DFT results

2H-SnS2 [P-3m1] by r²SCAN+rVV10 → exfoliation energy 15.9 meV/Å², depth of a free layer's highest filled level below the vacuum's 7.11 eV, net moment of a free layer 0 μB per nm², theoretical excess of a free layer's least direct gap over its band gap 0.26 eV, theoretical excess of a free layer's band gap over the crystal's 0.22 eV
MgSb2Te4 [C2/m] by r²SCAN+rVV10 → exfoliation energy 24.1 meV/Å², exfoliation energy without the dispersion term 10.0 meV/Å²
2H-molybdenum diselenide by r²SCAN+rVV10 → exfoliation energy 22.8 meV/Å²
O3SbTl [P-31c] by r²SCAN+rVV10 → exfoliation energy 17.0 meV/Å²
SbAsP2Se6 [P1] by vdW-DF-cx → exfoliation energy 23.8 meV/Å²
tetragonal bismuth oxybromide [P4/nmm] by r²SCAN+D4 → exfoliation energy 15.5 meV/Å²
AgAuTe [C222] by r²SCAN+rVV10 → exfoliation energy 26.8 meV/Å²
SrNI [C2/m] by vdW-DF-cx → exfoliation energy 13.8 meV/Å²
Br6GdLa [R3] by r²SCAN+rVV10 → exfoliation energy 9.4 meV/Å²
CdClInO2 [P-3m1] by rev-vdW-DF2 → exfoliation energy 13.5 meV/Å², depth of a free layer's lowest empty level below the vacuum's 7.67 eV
NdSeTe2 [Cmcm] by optB86b-vdW → exfoliation energy 26.3 meV/Å²
thallium(I) sulfide (Tl2S) [P-3m1] by vdW-DF-cx → exfoliation energy 18.8 meV/Å²